{"formula": "CsInZnSe₂ (cesium indium zinc selenide)", "sg": "Cmme, orthorhombic", "xc": "GGA-PBEsol", "unit-cell volume (Z = 4) [Å³]": 651.4, "volume per atom [Å³]": 32.57}